{"compound": "Sc4C3", "space_group": "I-43d", "method": "HSE06+D3", "total magnetic moment per formula unit [μB]": 0.00}
{"compound": "CsMnAlF₆", "space_group": "Imma, no. 74", "method": "PBE+U", "total magnetic moment per formula unit [μB]": 0.00}
{"compound": "Al3VO6", "space_group": "R32", "method": "r2SCAN+U", "total magnetic moment per formula unit [μB]": 0.00}
{"compound": "GdAgOS", "space_group": "P4/nmm", "method": "r2SCAN meta-GGA", "remark": "another spin order may be lower", "total magnetic moment per formula unit [μB]": 7.0}
{"compound": "TiW₃N₄", "space_group": "Pm-3m, no. 221", "method": "r2SCAN meta-GGA", "total magnetic moment per formula unit [μB]": 0.00}
{"compound": "Mg2EuAs2", "space_group": "P-3m1", "method": "PBEsol+D3(BJ)+U", "total magnetic moment per formula unit [μB]": 7.0}
{"compound": "ScTiP", "space_group": "P4/nmm, no. 129", "method": "r2SCAN meta-GGA", "total magnetic moment per formula unit [μB]": 0.4}
{"compound": "K₃HBr₂", "space_group": "P-3m1, no. 164", "method": "r2SCAN+rVV10", "total magnetic moment per formula unit [μB]": 0.00}
{"compound": "CoFeGaO₄", "space_group": "Imma, no. 74", "method": "r2SCAN+U", "total magnetic moment per formula unit [μB]": 0.00}
{"compound": "V₂Ni₂₁C₆", "space_group": "Fm-3m, no. 225", "method": "DFT (PBE)", "total magnetic moment per formula unit [μB]": 0.00}
{"compound": "Hg2CdO2(SO4)", "space_group": "P-1", "method": "r2SCAN+rVV10", "total magnetic moment per formula unit [μB]": 0.00}
{"compound": "Cs₂Ru₈Ir₄Al₇Ge₃Si₂", "space_group": "I4/mmm, no. 139", "method": "r2SCAN meta-GGA", "total magnetic moment per formula unit [μB]": 0.00}
{"compound": "pyrite cobalt disulfide", "method": "HSEsol", "total magnetic moment per formula unit [μB]": 1.00}
{"compound": "barium iodide", "space_group": "Fm-3m, no. 225", "method": "r2SCAN meta-GGA", "total magnetic moment per formula unit [μB]": 0.00}
{"compound": "Ag₂CdSiTeS₃", "space_group": "Cm, no. 8", "method": "r2SCAN meta-GGA", "total magnetic moment per formula unit [μB]": 0.00}
{"compound": "IrPSe", "space_group": "R3", "method": "HSE06+D3", "total magnetic moment per formula unit [μB]": 0.00}
{"compound": "rock-salt praseodymium mononitride", "space_group": "Fm-3m, no. 225", "method": "r2SCAN+rVV10", "remark": "4f moments left out", "total magnetic moment per formula unit [μB]": 0.00}
{"compound": "Cs₄EuAl₂Te₆", "space_group": "C2/m, no. 12", "method": "DFT (PBE)", "total magnetic moment per formula unit [μB]": 7.00}
{"compound": "Ag2PbS3", "space_group": "P21/c", "method": "r2SCAN meta-GGA", "total magnetic moment per formula unit [μB]": 0.00}
{"compound": "K2Mn3S4", "space_group": "P2/c", "method": "r2SCAN+rVV10", "total magnetic moment per formula unit [μB]": 0.00}
{"compound": "Mn₃GaB", "space_group": "Pm-3m, no. 221", "method": "r2SCAN meta-GGA", "total magnetic moment per formula unit [μB]": 9.63}
{"compound": "Nb₂Ni₃Ag", "space_group": "R-3m, no. 166", "method": "MS2", "remark": "another spin order may be lower", "total magnetic moment per formula unit [μB]": 3.33}
{"compound": "Rb2Bi2US6", "space_group": "C2/m", "method": "r2SCAN+rVV10", "total magnetic moment per formula unit [μB]": 0.00}
{"compound": "Li₂SrNb₂O₇", "space_group": "I4/mmm, no. 139", "method": "HSE06 hybrid DFT", "total magnetic moment per formula unit [μB]": 0.00}
{"compound": "GdPd₉Tl₂", "space_group": "R-3m, no. 166", "method": "PBE+U", "remark": "another spin order may be lower", "total magnetic moment per formula unit [μB]": 7.01}
{"compound": "Co₃Pd₃Pt₂", "space_group": "Cmmm, no. 65", "method": "r2SCAN meta-GGA", "total magnetic moment per formula unit [μB]": 7.95}
{"compound": "W₅Mn₃", "space_group": "I4/mmm, no. 139", "method": "r2SCAN meta-GGA", "remark": "another spin order may be lower", "total magnetic moment per formula unit [μB]": 4.63}
{"compound": "TmTe", "space_group": "P63/mmc", "method": "r2SCAN meta-GGA", "remark": "4f moments left out", "total magnetic moment per formula unit [μB]": 0.5}
{"compound": "HfZrVTe₄Se₂", "space_group": "P1, no. 1", "method": "HSE06+D3(BJ)", "remark": "another spin order may be lower", "total magnetic moment per formula unit [μB]": 1.53}
{"compound": "Zn₂SbI", "space_group": "I-42d, no. 122", "method": "r2SCAN+rVV10", "total magnetic moment per formula unit [μB]": 0.00}
{"compound": "PbSnTe₂", "space_group": "R-3m, no. 166", "method": "rev-vdW-DF2", "total magnetic moment per formula unit [μB]": 0.00}
{"compound": "SmAuPb", "space_group": "P6₃/mmc, no. 194", "method": "r2SCAN meta-GGA", "remark": "4f moments left out", "total magnetic moment per formula unit [μB]": 0.00}